{"formula": "C12H14CdI2N2", "sg": "C2/c", "xc": "r²SCAN+rVV10", "electron DOS effective mass [mₑ]": 3.8, "effective density of states for electrons at room temperature [per cm³]": 1.8e+20, "E_CB2 − E_CB1 [eV]": 0.00, "effective hole mass [mₑ]": 4.4, "m_dh* [mₑ]": 6.1, "N_V (300 K) [per cm³]": 3.8e+20}
{"formula": "C10H28Co2N2O18", "sg": "P-1", "xc": "r²SCAN+U+rVV10", "electron DOS effective mass [mₑ]": 22, "effective density of states for electrons at room temperature [per cm³]": 2.6e+21, "spacing of the two lowest conduction bands in the spin channel of the CBM [eV]": 0.26, "m_dh* [mₑ]": 24, "N_V (300 K) [per cm³]": 2.9e+21, "valence-band separation E_v1 − E_v2 within the VBM spin channel [eV]": 0.09}
{"formula": "K2Zn3S4", "sg": "Ibam", "xc": "r2SCAN", "electron DOS effective mass [mₑ]": 0.28, "effective density of states for electrons at room temperature [per cm³]": 3.8e+18, "E_CB2 − E_CB1 [eV]": 0.72, "effective hole mass [mₑ]": 1.9, "m_dh* [mₑ]": 4.8, "N_V (300 K) [per cm³]": 2.6e+20}
{"formula": "Ba4TeSeS2", "sg": "P2/m", "xc": "r²SCAN+rVV10", "electron DOS effective mass [mₑ]": 0.92, "effective density of states for electrons at room temperature [per cm³]": 2.2e+19, "E_CB2 − E_CB1 [eV]": 0.01, "effective hole mass [mₑ]": 0.80, "m_dh* [mₑ]": 0.99, "N_V (300 K) [per cm³]": 2.5e+19}
{"formula": "Rb5Hf2F13", "sg": "C2/m", "xc": "r2SCAN", "electron DOS effective mass [mₑ]": 0.59, "effective density of states for electrons at room temperature [per cm³]": 1.1e+19, "E_CB2 − E_CB1 [eV]": 0.72, "m_dh* [mₑ]": 25, "N_V (300 K) [per cm³]": 3.2e+21, "energy separation ΔE to the next valence band [eV]": 0.00}
{"formula": "Tl2BaMoCl8", "sg": "P2/m", "xc": "r²SCAN+U+rVV10", "electron DOS effective mass [mₑ]": 1.7, "effective density of states for electrons at room temperature [per cm³]": 5.7e+19, "spacing of the two lowest conduction bands in the spin channel of the CBM [eV]": 1.82, "effective hole mass [mₑ]": 2.4, "m_dh* [mₑ]": 2.6, "N_V (300 K) [per cm³]": 1e+20}
{"formula": "K2CuRhCl6", "sg": "Fm-3m", "xc": "r2SCAN", "electron DOS effective mass [mₑ]": 1.1, "effective density of states for electrons at room temperature [per cm³]": 2.7e+19, "E_CB2 − E_CB1 [eV]": 1.85, "effective hole mass [mₑ]": 0.65, "m_dh* [mₑ]": 6.7, "N_V (300 K) [per cm³]": 4.4e+20}
{"formula": "CaGeSe2", "sg": "Pm", "xc": "r²SCAN+rVV10", "electron DOS effective mass [mₑ]": 0.75, "effective density of states for electrons at room temperature [per cm³]": 1.6e+19, "E_CB2 − E_CB1 [eV]": 0.47, "effective hole mass [mₑ]": 0.36, "m_dh* [mₑ]": 0.55, "N_V (300 K) [per cm³]": 1e+19}